DFT results

NaSr₂ReN₄ (space group P2₁/m, #11) / HSE / calculated band gap Eg: 3.18 eV
La2Cu2O2TeS (space group P4mm), N on O's site, in the growth that favours it most / r2SCAN with HSE06 band edges / midgap formation energy: 1.54 eV
Cu₃In (space group Pmmn, #59), (010) surface / r²SCAN / surface energy: 1.21 J m⁻²
ZnTe(111)A/KGa₃(110) interface, coincidence cell 3 / r2SCAN+rVV10 / interface separation energy: 0.712 J m⁻² / minimum interfacial distance: 2.57 Å / interfacial dipole shift: 1.44 eV
Ti4GaSiC2 (space group P-6m2) / r²SCAN / ħω_p: 3.63 eV / root mean square (RMS) electron velocity on the Fermi surface: 4.51 ×10⁵ m/s / resistivity–mean free path product (ρλ): 17.1 ×10⁻¹⁶ Ω m² / ħω_p,min: 2.99 eV / largest principal plasma frequency: 3.92 eV / product of bulk resistivity and mean free path (ρ0λ) along the optimal axis: 14.7 ×10⁻¹⁶ Ω m²
Sr₂Ir₅Si₄ (space group Fmmm, #69) / r²SCAN / incompressibility: 147 GPa
K₂LaHoS₄ (space group P2/m, #10) / r2SCAN+rVV10 / hole effective mass mh* at 4° from [100]: 0.71 mₑ / m*h,b: 0.94 mₑ / effective hole mass along a direction tilted 4° from the normal to the a–b plane: 3.7 mₑ
Ti₅Si₃(0001)/GaP(111)B interface / r2SCAN+rVV10 (remark: this method failed a lab check: work of separation) / interface separation energy: 2.96 J m⁻²
In₂Ga₄O₉ (space group P3̄c1, #165) / Slack's formula on r2SCAN+rVV10's elastic constants / κL (Slack, 300 K): 4.1 W/(m K)
KFeAsF6 (space group C2) / r2SCAN+U / volume per atom: 16.5 Å³ per atom
FrCuPaSe3 (space group Cmcm) / HSE / calculated band gap Eg: 2.28 eV
CCl₃F₃Si (space group C2/m, #12) / HSE06+BSE / lowest direct exciton binding energy: 3.140 eV / first bright exciton energy EX: 5.200 eV / n(589 nm) with excitonic effects: 1.597
YGaS₃ (space group Ama2, #40), Ga_S, site 4b at 0.25 0.07 0.71 / HSE (remark: further charges may be stable) / ε(+3/+1) − Ev: 1.38 eV / Ec − ε(+3/+1): 1.47 eV / ε(+1/-1) − Ev: 2.17 eV / Ec − ε(+1/-1): 0.68 eV / ε(-1/-2) − Ev: 2.72 eV / Ec − ε(-1/-2): 0.12 eV
AgZnF₃ (space group R3̄c, #167), conduction electrons / r2SCAN + SOC / maximum power factor per unit relaxation time (PF/τ) at room temperature: 2.7 ×10¹⁰ W/(m K² s) / maximum power factor per unit relaxation time (PF/τ) at 600 K: 7.7 ×10¹⁰ W/(m K² s) / maximum power factor per unit relaxation time (PF/τ) at 900 K: 14 ×10¹⁰ W/(m K² s)
Ra₄CaMn₂MoO₁₂ (space group R3m, #160) / r2SCAN+U / energy above the convex hull: 12 meV/atom / mass per unit volume: 7.43 g/cm^3 / DFT+SOC formation energy: -2.664 eV atom⁻¹
Ca₂Rh₃AuSn₄ (space group P4̄m2, #115) / r²SCAN / interband ε2 at 0.5 eV: 88 / interband ε2 at 0.75 eV: 52 / interband ε2 at 1 eV: 31 / interband ε2 at 1.25 eV: 20 / interband ε2 at 1.5 eV: 13 / interband ε2 at 2 eV: 9.7
BaSr₃O₄ (space group Pm3̄m, #221), (110) surface / r2SCAN+rVV10 / surface energy: 0.91 J m⁻²
ZrPtH (space group P4/nmm, #129) / r²SCAN / interband ε2 at 3 eV: 17 / interband ε2 at 5 eV: 13
BaCu₄O₄ (space group P4/nbm, #125) / r²SCAN / fractional change in magnetic moment per fractional change in volume: 0.02 / bulk modulus −V(∂P/∂V): 58.8 GPa
Ag₄SbBi (space group F4̄3m, #216) / rev-vdW-DF2 (remark: doubtful: it includes the strain energy of another functional's geometry) / E_f: 0.08 eV atom⁻¹
Sc₄Bi₃Se (space group Cmmm, #65) / r²SCAN / ħω_p: 3.2 eV / root mean square electron velocity on the Fermi surface: 0.54 ×10⁶ m/s / ω_log: 16 meV / coupling-weighted RMS phonon energy: 18 meV / product λ⟨ω²⟩ of electron-phonon coupling strength and mean-square phonon energy: 81 meV² / phonon energy ħω where cumulative λ(ω) reaches λ/2: 18 meV
Pd8GeBi2 (space group C2/m) / r²SCAN / calculated SOC-corrected band gap: 0.00 eV
BaPtSb2 (space group Cmcm) / r2SCAN+rVV10 (remark: metallic, and in good metals electrons carry most of the heat) / bulk-to-shear modulus ratio: 2.30 / longitudinal wave speed cL: 3.59 km/s / transverse acoustic velocity: 1.88 km/s / average sound velocity: 2.11 km/s / Debye temperature (ΘD): 207 K / minimal lattice thermal conductivity (k_min): 0.45 W/(m K)
SnSi₄O₉ (space group C2, #5) / r²SCAN (remark: doubtful) / electron effective mass: 1.44 mₑ